Calculated properties

beryllium orthosilicate (Be2SiO4) (space group I-42d, tetragonal) by r2SCAN, harmonic → ratio of the lowest phonon gap's upper edge to its lower (1 if there is no gap) by r2SCAN 1, zero-point energy by r2SCAN 110.3 meV per atom, vibrational entropy at 298 K by r2SCAN 60.2 J/(mol K); vs experiment: Be2SiO4 (phenakite, R-3): standard entropy 64.4 J/(mol K) (298.15 K, calorimetry)
Ti5Re4Al (space group P4/mmm, tetragonal) by r2SCAN, harmonic → ratio of the lowest phonon gap's upper edge to its lower (1 if there is no gap) by r2SCAN 1, zero-point energy by r2SCAN 39.1 meV per atom, vibrational entropy at 298 K by r2SCAN 280 J/(mol K)
Zr3Ga3Al (space group C2/m, monoclinic) by r2SCAN, harmonic → ratio of the lowest phonon gap's upper edge to its lower (1 if there is no gap) by r2SCAN 1.1, zero-point energy by r2SCAN 34.4 meV per atom, vibrational entropy at 298 K by r2SCAN 214.9 J/(mol K)
As2TeSe2 (space group P2_1/c, monoclinic) by r2SCAN+rVV10, harmonic → ratio of the lowest phonon gap's upper edge to its lower (1 if there is no gap) by r2SCAN 1.22, zero-point energy by r2SCAN 25.4 meV per atom, vibrational entropy at 298 K by r2SCAN 203.5 J/(mol K)
ordered InSb0.5As0.5 (space group I-42d, tetragonal) by r2SCAN+rVV10, harmonic → ratio of the lowest phonon gap's upper edge to its lower (1 if there is no gap) by r2SCAN 1.1, zero-point energy by r2SCAN 24.5 meV per atom, vibrational entropy at 298 K by r2SCAN 82.2 J/(mol K)
LuAlO3 (space group Pnma) by r2SCAN, harmonic → ratio of the lowest phonon gap's upper edge to its lower (1 if there is no gap) by r2SCAN 1.2, zero-point energy by r2SCAN 74.8 meV per atom, vibrational entropy at 298 K by r2SCAN 82.0 J/(mol K)
antiperovskite La3PbC by r2SCAN, harmonic → ratio of the lowest phonon gap's upper edge to its lower (1 if there is no gap) by r2SCAN 1.12, zero-point energy by r2SCAN 22.5 meV per atom, vibrational entropy at 298 K by r2SCAN 223.5 J/(mol K)
NaB6 (space group Pm-3m, cubic) by r2SCAN, harmonic → ratio of the lowest phonon gap's upper edge to its lower (1 if there is no gap) by r2SCAN 1.05, zero-point energy by r2SCAN 104.2 meV per atom, vibrational entropy at 298 K by r2SCAN 86.8 J/(mol K)
spinel Lu2CdSe4 by r2SCAN+rVV10, harmonic → ratio of the lowest phonon gap's upper edge to its lower (1 if there is no gap) by r2SCAN 1.1, zero-point energy by r2SCAN 23.5 meV per atom, vibrational entropy at 298 K by r2SCAN 285.6 J/(mol K)
MoSi2-type FeAl2 (space group I4/mmm) by r2SCAN, harmonic → ratio of the lowest phonon gap's upper edge to its lower (1 if there is no gap) by r2SCAN 1, zero-point energy by r2SCAN 54.2 meV per atom, vibrational entropy at 298 K by r2SCAN 60.0 J/(mol K)
ordered Zr0.5Ti0.5O2 (space group P2/c, monoclinic) by r2SCAN, harmonic → ratio of the lowest phonon gap's upper edge to its lower (1 if there is no gap) by r2SCAN 1, zero-point energy by r2SCAN 69.4 meV per atom, vibrational entropy at 298 K by r2SCAN 54.0 J/(mol K); vs experiment: ZrTiO4 (Pbcn): standard entropy 116.7 J/(mol K) (298 K)
Ca4Bi2O9 (space group P-3c1, trigonal) by r2SCAN, harmonic → ratio of the lowest phonon gap's upper edge to its lower (1 if there is no gap) by r2SCAN 1, zero-point energy by r2SCAN 58.3 meV per atom, vibrational entropy at 298 K by r2SCAN 315 J/(mol K)
BaZnOSe (space group Cmcm, orthorhombic) by r2SCAN, harmonic → ratio of the lowest phonon gap's upper edge to its lower (1 if there is no gap) by r2SCAN 1.47, zero-point energy by r2SCAN 33.0 meV per atom, vibrational entropy at 298 K by r2SCAN 140.0 J/(mol K)
Y3InO6 (space group Ia-3, cubic) by r2SCAN, harmonic → ratio of the lowest phonon gap's upper edge to its lower (1 if there is no gap) by r2SCAN 1.03, zero-point energy by r2SCAN 58.9 meV per atom, vibrational entropy at 298 K by r2SCAN 203 J/(mol K), harmonic heat capacity per volume at 298 K by r2SCAN 2.31 MJ/(m³·K)
ordered Mg0.25Zn0.75Se (space group I-42m, tetragonal), element: Mg by r2SCAN+rVV10, harmonic → ratio of the lowest phonon gap's upper edge to its lower (1 if there is no gap) by r2SCAN 1.21, zero-point energy by r2SCAN 30.7 meV per atom, vibrational entropy at 298 K by r2SCAN 70.0 J/(mol K), mean frequency of Mg's vibrations by r2SCAN 260 cm⁻¹, mean force constant of Mg by r2SCAN with dispersion forces 107 N/m, root-mean-square displacement of Mg along one axis at 0 K by r2SCAN 0.0593 Å
zirconium(IV) silicate (ZrSiO4) (space group I4_1/amd, tetragonal) by r2SCAN, harmonic → ratio of the lowest phonon gap's upper edge to its lower (1 if there is no gap) by r2SCAN 1.07, zero-point energy by r2SCAN 88.7 meV per atom, vibrational entropy at 298 K by r2SCAN 85.2 J/(mol K); vs experiment: standard entropy 84 J/(mol K) (zircon, 298 K)
CoMn4N5 (space group I4/m, tetragonal) by r2SCAN, harmonic → ratio of the lowest phonon gap's upper edge to its lower (1 if there is no gap) by r2SCAN 1, zero-point energy by r2SCAN 60.6 meV per atom, vibrational entropy at 298 K by r2SCAN 184 J/(mol K), harmonic heat capacity per volume at 298 K by r2SCAN 3.76 MJ/(m³·K)
SrCu3Ru4O12 (space group Im-3) by r2SCAN, harmonic → ratio of the lowest phonon gap's upper edge to its lower (1 if there is no gap) by r2SCAN 1.05, zero-point energy by r2SCAN 65.5 meV per atom, vibrational entropy at 298 K by r2SCAN 362 J/(mol K)
SnNbS2 (space group P63/mmc) by r2SCAN, harmonic → ratio of the lowest phonon gap's upper edge to its lower (1 if there is no gap) by r2SCAN 1.34, zero-point energy by r2SCAN 40.3 meV per atom, vibrational entropy at 298 K by r2SCAN 125.6 J/(mol K)
VSbO5 (space group C2/c, monoclinic) by r2SCAN, harmonic → ratio of the lowest phonon gap's upper edge to its lower (1 if there is no gap) by r2SCAN 1.4, zero-point energy by r2SCAN 77.3 meV per atom, vibrational entropy at 298 K by r2SCAN 128.8 J/(mol K)
BaPd2In (space group Pmmn, orthorhombic) by r2SCAN, harmonic → ratio of the lowest phonon gap's upper edge to its lower (1 if there is no gap) by r2SCAN 1, zero-point energy by r2SCAN 19.1 meV per atom, vibrational entropy at 298 K by r2SCAN 181.6 J/(mol K)
BeAl2SiN4 (space group Pmn21) by r2SCAN, harmonic → ratio of the lowest phonon gap's upper edge to its lower (1 if there is no gap) by r2SCAN 1, zero-point energy by r2SCAN 106.8 meV per atom, vibrational entropy at 298 K by r2SCAN 69.6 J/(mol K)
Mo2SbS2 (space group P21/m) by r2SCAN, harmonic → ratio of the lowest phonon gap's upper edge to its lower (1 if there is no gap) by r2SCAN 1.27, zero-point energy by r2SCAN 43.9 meV per atom, vibrational entropy at 298 K by r2SCAN 134.5 J/(mol K)
Tl3MnO4 (space group P6_3, hexagonal), element: Tl by harmonic phonons (r2SCAN+rVV10, with PBEsol+U's Born charges) → ratio of the lowest phonon gap's upper edge to its lower (1 if there is no gap) by r2SCAN 1.13, zero-point energy by r2SCAN 46.4 meV per atom, vibrational entropy at 298 K by r2SCAN 289.6 J/(mol K), harmonic heat capacity at 298 K by r2SCAN 168.0 J/(mol K), mean frequency of Tl's vibrations by r2SCAN 55 cm⁻¹, mean force constant of Tl by r2SCAN 51 N/m
CsHf2N3 (space group P-3m1, trigonal) by r2SCAN, harmonic → ratio of the lowest phonon gap's upper edge to its lower (1 if there is no gap) by r2SCAN 1, zero-point energy by r2SCAN 57.0 meV per atom, vibrational entropy at 298 K by r2SCAN 148.2 J/(mol K)
diiron trioxide (Fe2O3) (space group Imm2, orthorhombic) by harmonic phonons (r2SCAN, with PBEsol+U's Born charges) → ratio of the lowest phonon gap's upper edge to its lower (1 if there is no gap) by r2SCAN 1.1, zero-point energy by r2SCAN 66.1 meV per atom, vibrational entropy at 298 K by r2SCAN 105.5 J/(mol K), harmonic heat capacity at 298 K by r2SCAN 95.0 J/(mol K); vs experiment: Fe2O3 (R-3c): standard entropy 87.4 J/(mol K) (from free-energy function at 298.15 K); Fe2O3 (haematite, R-3c): heat capacity 103.85 J/(mol K) (298 K)
Ga4GeSb2Te (space group I-42m, tetragonal) by r2SCAN+rVV10, harmonic → ratio of the lowest phonon gap's upper edge to its lower (1 if there is no gap) by r2SCAN 1.07, zero-point energy by r2SCAN 27.9 meV per atom, vibrational entropy at 298 K by r2SCAN 300.0 J/(mol K)
Co2FeGa (space group Fm-3m) by r2SCAN, harmonic → ratio of the lowest phonon gap's upper edge to its lower (1 if there is no gap) by r2SCAN 1, zero-point energy by r2SCAN 40.5 meV per atom, vibrational entropy at 298 K by r2SCAN 103.6 J/(mol K)
V2SiC (space group P6_3/mmc, hexagonal) by r2SCAN, harmonic → ratio of the lowest phonon gap's upper edge to its lower (1 if there is no gap) by r2SCAN 1.02, zero-point energy by r2SCAN 69.8 meV per atom, vibrational entropy at 298 K by r2SCAN 66.0 J/(mol K)
alpha-ThSi2-type lanthanum disilicide (LaSi2) by r2SCAN, harmonic → ratio of the lowest phonon gap's upper edge to its lower (1 if there is no gap) by r2SCAN 1.08, zero-point energy by r2SCAN 37.7 meV per atom, vibrational entropy at 298 K by r2SCAN 90.3 J/(mol K)
Li2Ni5TiO8 (space group Immm) by harmonic phonons (r2SCAN, with PBEsol+U's Born charges) → ratio of the lowest phonon gap's upper edge to its lower (1 if there is no gap) by r2SCAN 1, zero-point energy by r2SCAN 62.9 meV per atom, vibrational entropy at 298 K by r2SCAN 286 J/(mol K), harmonic heat capacity at 298 K by r2SCAN 315 J/(mol K), harmonic heat capacity per volume at 298 K by r2SCAN 3.68 MJ/(m³·K)
Nb4N5 (space group I4/m) by r2SCAN, harmonic → ratio of the lowest phonon gap's upper edge to its lower (1 if there is no gap) by r2SCAN 1.19, zero-point energy by r2SCAN 69.9 meV per atom, vibrational entropy at 298 K by r2SCAN 160.2 J/(mol K)